Sc3Ru2Ag3 (P4/mmm, tetragonal) | r²SCAN | unit-cell volume (8 atoms): 139.2 Å³
MgZn3Hg2S2Se4 (Cm, monoclinic) | r²SCAN | unit-cell volume: 581.9 Å³ | number of atoms in the cell: 24